formula & symmetry & functional & result \\
\hline
NdMn2P2 & C2 & DFT-PBE & unit cell volume 498.3 Å³; number of atoms in the cell 30 \\
antifluorite lithium telluride & - & r2SCAN+D3(BJ) & unit cell volume (12 atoms) 270.1 Å³ \\